DFT results

compound, symmetry, theory, r2SCAN phonon thermal conductivity in the a direction at 300 K from Boltzmann transport theory [W/(m·K)], "lattice thermal conductivity along the b axis at 300 K (BTE, r2SCAN) [W/(m·K)]", lattice contribution to the c-axis thermal conductivity at 300 K from Boltzmann transport theory at the r2SCAN level [W/(m·K)], "phonon mean free path at which the normalized cumulative κ_L reaches 0.5 (BTE with r2SCAN, T = 300 K) [nm]", "directionally averaged lattice thermal conductivity κ_l at 300 K for a monoisotopic composition (Peierls–Boltzmann equation, r2SCAN) [W/(m·K)]", four-phonon scattering fraction for heat-carrying modes at 300 K from the Boltzmann transport equation with r2SCAN [%]
tetragonal CaSn4Te5, No. 139, r2SCAN+rVV10, 1.73, 1.73, 0.84, 3.0, 1.45, 30.4
triclinic Nb2SiTe4, No. 2, r2SCAN+rVV10, 18.58, 3.25, 17.56, 127.7, 13.00, 2.3
tetragonal LiZn2InS4, No. 121, r2SCAN+rVV10, 13.16, 13.16, 12.73, 217.1, 13.32, 11.6
BeAl2S4, I-42m, r2SCAN meta-GGA, 26.91, 26.91, 28.38, 129.9, 27.76, 4.8
tetragonal MgSnSb2, No. 122, r2SCAN+rVV10, 7.88, 7.88, 7.93, 325.9, 8.01, 19.2
tetragonal Zn2SeS, No. 115, r2SCAN meta-GGA, 20.03, 20.03, 17.57, 291.5, 20.20, 13.8